Calculated properties

Task: estimate the PET-MAD-S 1.6+D3(BJ) (machine-learned potential) result for dialuminum tritelluride [#109].
Answer: unit-cell volume (Z = 4) 691.1 Å³

Q: What does mBEEF give for Ba₂HgSOBr₂ [#8]?
A: The volume of the unit cell is 456.2 Å³ and the number of atoms in the cell is 14.

Task: estimate the LAK result for Ba₃In₂O₅F₂ [#139].
Answer: volume of the conventional unit cell (Z = 2) 411.4 Å³

Task: estimate the CHGNet 0.3.0 (machine-learned potential) result for α-Ti [P63/mmc].
Answer: unit cell volume (2 atoms) 34.87 Å³

Q: What does r²SCAN+rVV10 give for C₁₂H₈FeN₄S₂ [#15]?
A: The unit cell volume is 1220 Å³ and the number of formula units Z is 4.

Task: estimate the r²SCAN+U+rVV10 result for Ca₂CuO₂Br₂ [#128].
Answer: cell volume (Z = 10) 1388 Å³

Q: What does PBEsol give for Ga₅AlSb₄As₂ [#8]?
A: The unit-cell volume (24 atoms) is 639.3 Å³.

Q: What does r²SCAN+rVV10 give for Sb₈Se₃S₉ [#2]?
A: The cell volume is 1015 Å³ and the number of formula units Z is 2.

Q: What does PBEsol give for BaPdMnGa [Cm]?
A: The volume of the conventional unit cell (Z = 2) is 188.1 Å³.

Q: What does rev-vdW-DF2 give for LaPdAl [#187]?
A: The cell volume is 69.76 Å³, the number of formula units Z is 1 and the volume per atom is 23.25 Å³.

Task: estimate the PET-MAD-S 1.6 (machine-learned potential) result for ordered Ge₁.₅SnSi₀.₅N₄ [#6].
Answer: unit cell volume 186.8 Å³ and number of atoms in the cell 14

Task: estimate the PBEsol result for Ba2LaAu [P4mm].
Answer: volume of the unit cell (4 atoms) 156.7 Å³